According to PBEsol+DMFT, Ta4Fe5Ge (space group P4/mmm, No. 123) has an electronic specific heat coefficient Cel/T of 98.63 mJ/(mol K²).